Simulation summary

We ran hybrid DFT (HSE06) on Fe$_{3}$IrO$_{12}$Sr$_{4}$ (#83) and found that its magnitude of the largest Fe magnetic moment within atomic spheres is 4.00 μB, its magnitude of the largest Ir magnetic moment within atomic spheres is 1.20 μB and its magnitude of the largest O magnetic moment within atomic spheres is 0.25 μB.